Simulation summary

formula & symmetry & case & method & result \\
\hline
Cu$_{5}$Ca & P6/mmm & element: Ca & r2SCAN, harmonic & upper-to-lower edge frequency ratio of the lowest phonon band gap (r2SCAN, 1 if no gap) 1; zero-point energy (r2SCAN) 29.4 meV atom⁻¹; phonon entropy at 298 K calculated with r2SCAN 204.6 J/(mol K); Ca phonon band center from r2SCAN 168 cm⁻¹; calcium mean force constant ⟨F⟩ calculated with r2SCAN 73 N/m; 1D u$_{rms}$(Ca) at 0 K (r2SCAN) 0.0533 Å \\
Ti$_{8}$C$_{2}$N$_{3}$ & C2/m & element: Ti & r2SCAN, harmonic & upper-to-lower edge frequency ratio of the lowest phonon band gap (r2SCAN, 1 if no gap) 1.31; zero-point energy (r2SCAN) 72.3 meV atom⁻¹; phonon entropy at 298 K calculated with r2SCAN 204 J/(mol K); Ti phonon band center from r2SCAN 278 cm⁻¹; titanium mean force constant ⟨F⟩ calculated with r2SCAN 244 N/m; 1D u$_{rms}$(Ti) at 0 K (r2SCAN) 0.0378 Å \\
AlFeZr & Amm2 & - & r2SCAN, harmonic & upper-to-lower edge frequency ratio of the lowest phonon band gap (r2SCAN, 1 if no gap) 1.07; zero-point energy (r2SCAN) 39.3 meV atom⁻¹; phonon entropy at 298 K calculated with r2SCAN 82.8 J/(mol K) \\
InSiO$_{3}$ & P$\bar{3}$1m & - & r2SCAN, harmonic & upper-to-lower edge frequency ratio of the lowest phonon band gap (r2SCAN, 1 if no gap) 1.02; zero-point energy (r2SCAN) 85.9 meV atom⁻¹; phonon entropy at 298 K calculated with r2SCAN 75.5 J/(mol K) \\
chalcopyrite MgSiAs2 & I-42d & element: Mg & r2SCAN+rVV10, harmonic & upper-to-lower edge frequency ratio of the lowest phonon band gap (r2SCAN, 1 if no gap) 1.16; zero-point energy (r2SCAN) 42.8 meV atom⁻¹; phonon entropy at 298 K calculated with r2SCAN 112.8 J/(mol K); Mg phonon band center from r2SCAN 243 cm⁻¹; magnesium mean force constant ⟨F⟩ calculated with r2SCAN 95 N/m; 1D u$_{rms}$(Mg) at 0 K (r2SCAN) 0.0607 Å \\
nickel germanide (NiGe) & P4/nmm & - & r2SCAN, harmonic & upper-to-lower edge frequency ratio of the lowest phonon band gap (r2SCAN, 1 if no gap) 1; zero-point energy (r2SCAN) 31.6 meV atom⁻¹; phonon entropy at 298 K calculated with r2SCAN 64.4 J/(mol K) \\
Ru$_{5}$Zr$_{2}$SiB$_{2}$ & P4/mbm & - & r2SCAN, harmonic & upper-to-lower edge frequency ratio of the lowest phonon band gap (r2SCAN, 1 if no gap) 1.32; zero-point energy (r2SCAN) 48.8 meV atom⁻¹; phonon entropy at 298 K calculated with r2SCAN 245 J/(mol K) \\
FeB-type zirconium monosilicide (ZrSi) & - & - & r2SCAN, harmonic & upper-to-lower edge frequency ratio of the lowest phonon band gap (r2SCAN, 1 if no gap) 1.34; zero-point energy (r2SCAN) 47.0 meV atom⁻¹; phonon entropy at 298 K calculated with r2SCAN 47.2 J/(mol K) \\
AlPmO$_{3}$ & Pnma & - & r2SCAN, harmonic & upper-to-lower edge frequency ratio of the lowest phonon band gap (r2SCAN, 1 if no gap) 1.04; zero-point energy (r2SCAN) 72.6 meV atom⁻¹; phonon entropy at 298 K calculated with r2SCAN 86.0 J/(mol K) \\
MgLi$_{2}$Si & P$\bar{4}$3m & element: Li & r2SCAN, harmonic & upper-to-lower edge frequency ratio of the lowest phonon band gap (r2SCAN, 1 if no gap) 1; zero-point energy (r2SCAN) 48.4 meV atom⁻¹; phonon entropy at 298 K calculated with r2SCAN 92.4 J/(mol K); Li phonon band center from r2SCAN 296 cm⁻¹; lithium mean force constant ⟨F⟩ calculated with r2SCAN 40 N/m; 1D u$_{rms}$(Li) at 0 K (r2SCAN) 0.0991 Å \\
monoclinic bismuth scandate (BiScO3) & - & - & r2SCAN, harmonic & upper-to-lower edge frequency ratio of the lowest phonon band gap (r2SCAN, 1 if no gap) 1.05; zero-point energy (r2SCAN) 57.0 meV atom⁻¹; phonon entropy at 298 K calculated with r2SCAN 115.5 J/(mol K) \\
AlMg$_{11}$Ba & C2/m & - & r2SCAN, harmonic & upper-to-lower edge frequency ratio of the lowest phonon band gap (r2SCAN, 1 if no gap) 1; zero-point energy (r2SCAN) 31.8 meV atom⁻¹; phonon entropy at 298 K calculated with r2SCAN 421 J/(mol K) \\
Nb$_{5}$ZrC$_{4}$ & C2/m & - & r2SCAN, harmonic & upper-to-lower edge frequency ratio of the lowest phonon band gap (r2SCAN, 1 if no gap) 1.45; zero-point energy (r2SCAN) 65.7 meV atom⁻¹; phonon entropy at 298 K calculated with r2SCAN 194 J/(mol K) \\
TaTiN & P3m1 & - & r2SCAN, harmonic & upper-to-lower edge frequency ratio of the lowest phonon band gap (r2SCAN, 1 if no gap) 1.43; zero-point energy (r2SCAN) 60.5 meV atom⁻¹; phonon entropy at 298 K calculated with r2SCAN 62.1 J/(mol K) \\
ordered ScIrGe$_{0.5}$Si$_{0.5}$ & Pmc2$_{1}$ & element: Ge & r2SCAN, harmonic & upper-to-lower edge frequency ratio of the lowest phonon band gap (r2SCAN, 1 if no gap) 1.09; zero-point energy (r2SCAN) 37.9 meV atom⁻¹; phonon entropy at 298 K calculated with r2SCAN 88.5 J/(mol K); Ge phonon band center from r2SCAN 203 cm⁻¹; germanium mean force constant ⟨F⟩ calculated with r2SCAN 194 N/m; 1D u$_{rms}$(Ge) at 0 K (r2SCAN) 0.0368 Å \\
HfScN$_{2}$ & P4/mmm & element: Hf & r2SCAN, harmonic & upper-to-lower edge frequency ratio of the lowest phonon band gap (r2SCAN, 1 if no gap) 1.18; zero-point energy (r2SCAN) 67.1 meV atom⁻¹; phonon entropy at 298 K calculated with r2SCAN 71.2 J/(mol K); Hf phonon band center from r2SCAN 148 cm⁻¹; hafnium mean force constant ⟨F⟩ calculated with r2SCAN 258 N/m; 1D u$_{rms}$(Hf) at 0 K (r2SCAN) 0.0263 Å \\
Tl2Zr3S6 & C2/m & - & r2SCAN, harmonic & upper-to-lower edge frequency ratio of the lowest phonon band gap (r2SCAN, 1 if no gap) 1.33; zero-point energy (r2SCAN) 32.5 meV atom⁻¹; phonon entropy at 298 K calculated with r2SCAN 403 J/(mol K) \\
HgNaAsO$_{4}$ & Cmcm & - & r2SCAN, harmonic & upper-to-lower edge frequency ratio of the lowest phonon band gap (r2SCAN, 1 if no gap) 1.04; zero-point energy (r2SCAN) 61.7 meV atom⁻¹; phonon entropy at 298 K calculated with r2SCAN 179.2 J/(mol K) \\
Hf$_{6}$C & P$\bar{3}$1m & - & r2SCAN, harmonic & upper-to-lower edge frequency ratio of the lowest phonon band gap (r2SCAN, 1 if no gap) 2.97; zero-point energy (r2SCAN) 32.7 meV atom⁻¹; phonon entropy at 298 K calculated with r2SCAN 254.1 J/(mol K) \\
Mg$_{2}$BaLi$_{10}$ & Fmmm & - & r2SCAN, harmonic & upper-to-lower edge frequency ratio of the lowest phonon band gap (r2SCAN, 1 if no gap) 1; zero-point energy (r2SCAN) 35.8 meV atom⁻¹; phonon entropy at 298 K calculated with r2SCAN 400 J/(mol K) \\
L12 Ni$_{3}$Co & Pm$\bar{3}$m & - & r2SCAN, harmonic & upper-to-lower edge frequency ratio of the lowest phonon band gap (r2SCAN, 1 if no gap) 1; zero-point energy (r2SCAN) 38.0 meV atom⁻¹; phonon entropy at 298 K calculated with r2SCAN 109.2 J/(mol K) \\
MgZrN2 & I41/amd & - & r2SCAN, harmonic & upper-to-lower edge frequency ratio of the lowest phonon band gap (r2SCAN, 1 if no gap) 1; zero-point energy (r2SCAN) 68.1 meV atom⁻¹; phonon entropy at 298 K calculated with r2SCAN 68.0 J/(mol K) \\
theta-CuAl2 & I4/mcm & - & r2SCAN+rVV10, harmonic & upper-to-lower edge frequency ratio of the lowest phonon band gap (r2SCAN, 1 if no gap) 1; zero-point energy (r2SCAN) 39.7 meV atom⁻¹; phonon entropy at 298 K calculated with r2SCAN 81.0 J/(mol K) \\
Bi$_{2}$Mg$_{2}$Sr & P$\bar{3}$m1 & - & r2SCAN, harmonic & upper-to-lower edge frequency ratio of the lowest phonon band gap (r2SCAN, 1 if no gap) 1.32; zero-point energy (r2SCAN) 23.9 meV atom⁻¹; phonon entropy at 298 K calculated with r2SCAN 207.5 J/(mol K) \\
Ni$_{6}$Li$_{13}$Ge$_{5}$O$_{21}$F$_{3}$ & Cm & - & harmonic phonons (r2SCAN, with PBEsol+U's Born charges) & upper-to-lower edge frequency ratio of the lowest phonon band gap (r2SCAN, 1 if no gap) 1; zero-point energy (r2SCAN) 69.7 meV atom⁻¹; phonon entropy at 298 K calculated with r2SCAN 763 J/(mol K); C$_{V}$(298 K) from r2SCAN harmonic phonons 902 J/(mol K); harmonic ρc_v(298 K) from r2SCAN 3.65 MJ/(m³·K) \\
Al$_{2}$BeSiN$_{4}$ & Pmn2$_{1}$ & - & r2SCAN, harmonic & upper-to-lower edge frequency ratio of the lowest phonon band gap (r2SCAN, 1 if no gap) 1; zero-point energy (r2SCAN) 106.8 meV atom⁻¹; phonon entropy at 298 K calculated with r2SCAN 69.6 J/(mol K) \\
ZnBaOSe & Cmcm & - & r2SCAN, harmonic & upper-to-lower edge frequency ratio of the lowest phonon band gap (r2SCAN, 1 if no gap) 1.47; zero-point energy (r2SCAN) 33.0 meV atom⁻¹; phonon entropy at 298 K calculated with r2SCAN 140.0 J/(mol K) \\
Al$_{6}$Yb$_{2}$SrBa$_{6}$O$_{18}$ & R$\bar{3}$m & - & r2SCAN, harmonic & upper-to-lower edge frequency ratio of the lowest phonon band gap (r2SCAN, 1 if no gap) 1.03; zero-point energy (r2SCAN) 61.9 meV atom⁻¹; phonon entropy at 298 K calculated with r2SCAN 785 J/(mol K) \\
La3AlO & Pm-3m & - & r2SCAN+rVV10, harmonic & upper-to-lower edge frequency ratio of the lowest phonon band gap (r2SCAN, 1 if no gap) 1.66; zero-point energy (r2SCAN) 30.1 meV atom⁻¹; phonon entropy at 298 K calculated with r2SCAN 184.0 J/(mol K) \\
half-Heusler CoNbSb & - & - & r2SCAN, harmonic & upper-to-lower edge frequency ratio of the lowest phonon band gap (r2SCAN, 1 if no gap) 1; zero-point energy (r2SCAN) 28.1 meV atom⁻¹; phonon entropy at 298 K calculated with r2SCAN 107.7 J/(mol K) \\
WNbLiO$_{6}$ & R3 & - & r2SCAN, harmonic & upper-to-lower edge frequency ratio of the lowest phonon band gap (r2SCAN, 1 if no gap) 1.25; zero-point energy (r2SCAN) 72.1 meV atom⁻¹; phonon entropy at 298 K calculated with r2SCAN 161.1 J/(mol K) \\
Bi$_{7}$In$_{8}$Sb & F$\bar{4}$3m & - & r2SCAN+rVV10, harmonic & upper-to-lower edge frequency ratio of the lowest phonon band gap (r2SCAN, 1 if no gap) 1.16; zero-point energy (r2SCAN) 18.1 meV atom⁻¹; phonon entropy at 298 K calculated with r2SCAN 794 J/(mol K) \\